1. SrMgSe2 (R-3m): r2SCAN+rVV10 50 K vibrational entropy 15.2 J/(mol K), 100 K vibrational entropy 52.0 J/(mol K), 200 K vibrational entropy 109.2 J/(mol K), 298 K vibrational entropy 146.8 J/(mol K), 600 K vibrational entropy 214.8 J/(mol K), 1000 K vibrational entropy 265.6 J/(mol K)